Computed values

Q: What does r2SCAN+rVV10 give for C₁₈H₁₄N₄O₂ [P-1, triclinic]?
A: The shear modulus of elasticity is 7.4 GPa, the Young's modulus of elasticity is 18.7 GPa, the Poisson ratio (ν) is 0.27, the density is 1.53 g/cc, the bulk modulus is 13.1 GPa and the elastic anisotropy (universal index) is 1.9.

Task: estimate the r2SCAN result for Sr₆Pt(CN₂)₂N₃ [P2₁2₁2, orthorhombic].
Answer: density-of-states mass of conduction electrons 9.8 m_e, N_c at 300 K 7.7e+20 per cm³, gap to the next-higher conduction band in the same spin channel 0.00 eV, effective mass of holes 12 m_e, m_dh* 7.3 m_e and hole effective density of states (Nv) at 300 K 4.9e+20 per cm³

Task: estimate the r2SCAN shifted to the HSE06 gap result for Cs₃PO₃S [P2₁/m, monoclinic].
Answer: direct optical absorption onset E_onset at 1 μm⁻¹ 5.28 eV, calculated offset of the absorption onset above the band gap 0.25 eV, direct optical absorption onset E_onset at 10 μm⁻¹ 5.57 eV, direct-transition absorption coefficient α(589 nm) 0.00 per μm and theoretical maximum power conversion efficiency of a 0.5 μm thick solar cell from direct absorption 0.0 %

Task: estimate the r2SCAN result for Nb₆CoAl [Pm-3, cubic].
Answer: density of electronic states at ε_F 1.00 per eV per atom

Task: estimate the r2SCAN result for CaRuRhB₂ [I-4m2, tetragonal].
Answer: R at λ = 450 nm 29 %, R at λ = 550 nm 41 %, R at λ = 633 nm 39 % and R at λ = 650 nm 38 %

Task: estimate the r2SCAN result for TaNb₉ [P4/mmm, tetragonal].
Answer: σ_abs/V for a small spherical nanoparticle in water at λ = 400–700 nm 13 μm²/μm³ and σ_abs/V for a small spherical nanoparticle in water at λ = 700–1350 nm 4.6 μm²/μm³

Q: What does r2SCAN give for FeRh4Zn2Ge [P4/mmm]?
A: The unscreened Drude plasma energy is 4.18 eV, the minimum principal-axis bare plasma energy ħω_p,min is 3.96 eV, the lowest plasmon energy is 19.26 eV, the solar absorptance of an opaque sample is 45 %, the T_vis of a 10 nm film is 19 % and the spectral width of the indefinite-permittivity range is 0.00 eV.

Q: What does PET-OMAD-S (machine-learned potential) give for Mn6Fe3Co2Ni [Cm] (+1.5% biaxial strain in the (001) plane, other dimensions held)?
A: The strain energy per atom is 8.919 meV/atom and the mean in-plane stress σ_∥ (positive = tensile) is 9.089 GPa.

Q: What does LDA give for V₅Ru₆Si [Cmmm, orthorhombic]?
A: The electronic DOS in a window of about ±0.4 eV centered on the Fermi energy is 1.078 states/eV per atom.

Task: estimate the r2SCAN result for MoN₂ [P-6m2, hexagonal] ((0001) biaxial strain, ε = -1%).
Answer: lowest zone-centre optic mode frequency (negative when imaginary) 581.5 1/cm, mean κ_lat (T = 300 K) 168.7 W/(m K), in-plane (⊥ c) lattice thermal conductivity at 300 K 156.2 W/(m K), κ_L,c(300 K) 193.8 W/(m K) and lattice thermal conductivity (κ_xx + κ_yy + κ_zz)/3 at 300 K with one isotope per element 234.4 W/(m K)

Task: estimate the r2SCAN+rVV10 result for EuAu₃(CN)₆·3H₂O [P6₃/mcm, hexagonal].
Answer: bulk elastic modulus 41 GPa

Q: What does r2SCAN+rVV10 give for C₁₇H₁₄O₃S [P-1, triclinic]?
A: The E_form is -0.1 eV per atom.

Task: estimate the PET-MAD-S 1.6 (machine-learned potential) result for TiPb [Cmcm].
Answer: E_form 0.0 eV per atom

Task: estimate the r2SCAN result for RbAcMo₂O₈ [P4/nnc, tetragonal].
Answer: E_form -2.6 eV per atom

Q: What does r2SCAN give for YHfAg [P21/m]?
A: The electronic DOS in a window of about ±0.4 eV centered on the Fermi energy is 0.773 states/eV per atom and the frequency of the highest optical mode at Γ in the computed cell is 179.3 1/cm.

Task: estimate the r2SCAN result for Sr2Pt4ZnGa3 [P-4m2].
Answer: principal component of the electric field gradient at the strontium site -1.25 ×10²¹ V/m², (V_xx − V_yy)/V_zz at the Sr site 0.83, magnitude of the Sr quadrupole coupling constant 9.19 MHz, maximum strontium nuclear quadrupole resonance (NQR) frequency 1.44 MHz, principal component of the electric field gradient at the zinc site 2.65 ×10²¹ V/m² and (V_xx − V_yy)/V_zz at the Zn site 0.00

Q: What does r2SCAN + SOC give for ZnMn₃O₇ [R-3, rhombohedral]?
A: The magnetocrystalline anisotropy energy per unit volume is 0.30 MJ/m³, the magneto-crystalline anisotropy energy E_MCA is 0.072 meV per magnetic atom, the magnetic anisotropy field H_K is 0.83 T, the magnetic hardness parameter is 0.68, the upper bound on (BH)_max is 158 kJ/m³ and the net spin magnetization is 0.89 T.

Task: estimate the r2SCAN+rVV10 shifted to the HSE06 gap result for K₂Y₂PuS₆ [C2/m, monoclinic].
Answer: long-wavelength refractive index 2.16, ε_inf 4.64, n at 589 nm 2.32, Δn(λ → ∞) 0.225, birefringence value (Δn) at λ = 589 nm 0.404 and direct optical absorption onset E_onset at 1 μm⁻¹ 2.23 eV

Task: estimate the r2SCAN result for CaMg₄Ga [Pmma, orthorhombic].
Answer: plasma frequency 3.96 eV, square root of the mean-square Fermi velocity 6.51 ×10⁵ m/s, ρ_0λ product 21.6 ×10⁻¹⁶ Ω m², plasma frequency along the direction where it is lowest 3.24 eV, maximum Drude plasma frequency 4.61 eV and resistivity–mean free path product along the best axis 16.7 ×10⁻¹⁶ Ω m²

Task: estimate the r2SCAN+rVV10 result for Ba₄OSe₃ [Pmm2, orthorhombic].
Answer: splitting of the top two valence bands 0.02 eV

Q: What does HSE06 give for the Li_Cu defect in TiAgCu₄ [F-43m, cubic] (sublattice concentration 1/16)?
A: The substitution energy is 0.0 eV.

Task: estimate the r2SCAN result for a (110) slab of Sm₃InS₆ [Pnnm, orthorhombic] (top layer InS₂ (out of In₂S₂), then S and, on the other side, top layer S, then In (out of In₂S₂) and S).
Answer: mean surface energy γ 0.73 J/m^2, height of occupied surface states above the valence-band maximum (VBM) 0.83 eV and average tensile surface stress (τ_11 + τ_22)/2 1.2 N/m

Q: What does HSE06 give for Pd2SbTe2 [P63/mmc]?
A: The calculated energy band gap is 0.0 eV.

Q: What does r2SCAN with HSE06's shift give for amorphous Si68Nb27La5 oxide (remark: a learned potential made the glass)?
A: The calculated optical band gap (Tauc) is 4.924 eV and the refractive index n at λ = 633 nm is 1.646.